Calculated properties

We ran r²SCAN on Ge₃N₄ (space group #12) and found that its net magnetic moment is 0.00 μB per formula unit.
When TiMn2Pt (space group P4/mmm) is calculated with r²SCAN, the net moment is 5.82 μB/formula unit.